ScAu4Zn6 (P-6m2) by DFT (r2SCAN) → L* 88, a* coordinate in CIELAB color space 1, CIELAB yellow-blue coordinate b* 2, C*ab 2
VCrB (Cmcm) by DFT (r2SCAN) → L* 80, a* coordinate in CIELAB color space 0.00, CIELAB yellow-blue coordinate b* 3, C*ab 3
Sc2Pt2Zn (P4/mbm) by DFT (r2SCAN) → L* 78, a* coordinate in CIELAB color space 1, CIELAB yellow-blue coordinate b* 4, C*ab 4
WAlGe (Fdd2) by DFT (r2SCAN) → L* 74, a* coordinate in CIELAB color space 2, CIELAB yellow-blue coordinate b* 1, C*ab 2
CaAu2Sn (P63/mmc) by DFT (r2SCAN) → L* 78, a* coordinate in CIELAB color space 5, CIELAB yellow-blue coordinate b* 6, C*ab 8
Co5Zn4 (I4/mmm) by DFT (r2SCAN) → L* 80, a* coordinate in CIELAB color space 0.00, CIELAB yellow-blue coordinate b* 7, C*ab 7
La4Ni2InB6 (R-3m) by DFT (r2SCAN) → L* 78, a* coordinate in CIELAB color space -2, CIELAB yellow-blue coordinate b* 1, C*ab 2
Zr5RuSb3 (P63/mcm) by DFT (r2SCAN) → L* 78, a* coordinate in CIELAB color space 0.00, CIELAB yellow-blue coordinate b* 2, C*ab 2
VMnGa2 (P4/mmm) by DFT (r2SCAN) → L* 77, a* coordinate in CIELAB color space -1, CIELAB yellow-blue coordinate b* 4, C*ab 5
TiCoNi2 (I4/mmm) by DFT (r2SCAN) → L* 80, a* coordinate in CIELAB color space 1, CIELAB yellow-blue coordinate b* -4, C*ab 4
Mo2GaB (P63/mmc) by DFT (r2SCAN) → L* 72, a* coordinate in CIELAB color space 0.00, CIELAB yellow-blue coordinate b* -1, C*ab 1
LaAmO4 (R-3m) by DFT (r2SCAN) → L* 51, a* coordinate in CIELAB color space 5, CIELAB yellow-blue coordinate b* 5, C*ab 7